Computed values

TlIrH2Cl8 [P-1], 193Ir Mössbauer spectrum by r2SCAN+rVV10 → Ir Mössbauer isomer shift with respect to iridium metal -1.67 mm/s
Y12Co5Bi [Immm, No. 71] by DFT-r2SCAN → mean Y Bader volume 20.7 Å³, mean Co Bader volume 28.6 Å³, mean Bi Bader volume 47.7 Å³
C18H14FN3O2S2 [P-1, No. 2] by r2SCAN+rVV10 → volume 10 Å3/atom
HfNiZn11 [C2/m, No. 12] by DFT-r2SCAN → L* 79, a* (CIELAB colour) 0.00, CIELAB b* 0.00, chroma C* 0.00
FeNi [C2/m, No. 12] by DFT-r2SCAN → reflectivity for light of wavelength 450 nm 57 %, reflectivity for light of wavelength 550 nm 60 %, reflectivity for light of wavelength 633 nm 64 %, reflectivity for light of wavelength 650 nm 64 %
HfZn7 [Fm-3m] by DFT-PBEsol → lowest optical-branch frequency at the BZ center (negative for an imaginary mode) 20.39 cm^-1
RbYSeS [R3m, No. 160], (10-14) facet by r2SCAN+rVV10 → surface energy σ 0.5 J/m²
C6H6F8O6 [C2/c, No. 15], at 3 GPa by rVV10 → longest C bond length in the first coordination shell 1.381 angstrom, ΔV/V_0 -12.31 %
R3m Sb2TeSe2(0001) covered by P2_1/c Ba3As14(011) by r2SCAN+rVV10 → work of separation W_sep 0.169 J/m², shortest film–substrate distance 3.06 angstrom
CsH2P [Cm] by DFT (LDA) → m_h* (harmonic average over directions) 0.521 m0, Voigt–Reuss–Hill shear modulus 11.57 GPa, aggregate Young's modulus Y (VRH) 28.66 GPa, Hill-averaged Poisson ratio 0.239, speed of sound (longitudinal, polycrystalline) 3.105 km s⁻¹
a-SiMgON (35.7 at.% Si, 2.7 at.% Mg, 37 at.% O and 24.7 at.% N) by r2SCAN+rVV10 (remark: a learned potential made the glass) → volumetric mass density 2.645 g cm⁻³, Young's modulus of elasticity 129.938 GPa, average coordination number of the cations 4.013, average bond length d_avg 1.711 angstrom, formation energy -2.099 eV atom⁻¹
LiMn5Br12 [C2/m, No. 12] by r2SCAN+U+rVV10 → mean Li Bader volume 3.8 Å³, mean Mn Bader volume 11.8 Å³, mean Br Bader volume 34.2 Å³